formula & symmetry & method & result \\
\hline
PtRh4Ti5 & P4/mmm & optB88-vdW & volume of the conventional unit cell 151.2 Å³; number of atoms in the cell 10 \\
La2InGe & No. 123 & SCAN+rVV10 & cell volume V 111.1 Å³; number of atoms in the cell 4; volume per atom 27.77 Å³ \\
Sc2H3 & No. 115 & DFT (PBEsol) & cell volume 52.45 Å³; number of atoms in the cell 5; volume per atom 10.49 Å³ \\
CdPtNiPb & No. 216 & r²SCAN-L & unit cell volume (Z = 4) 289.0 Å³ \\
CsNa2BiBr6 & No. 146 & WC & unit cell volume (hexagonal axes) 1059 Å³; number of atoms in the cell 30 \\
MgCd2ZnO4 & No. 156 & MACE-MPA-0 (machine-learned potential) & unit-cell volume 116.7 Å³; number of formula units Z 1; volume per atom 14.58 Å³ \\
CdZnSeS & R3m & HSE06+D3 & unit-cell volume (hexagonal axes) 279.6 Å³; number of formula units Z 3 \\
CoNi3 & Imm2 & PET-OMat-S (machine-learned potential) & unit cell volume (Z = 2) 86.48 Å³; volume per atom 10.81 Å³ \\